First-principles data

1. CaF2 in Pnma: DFT-r2SCAN electron Frohlich coupling 4.18, electron polaron binding 240 meV, electron polaron mass 1.7 m_e, hole Frohlich coupling 11.3, mean longitudinal polar phonon 54 meV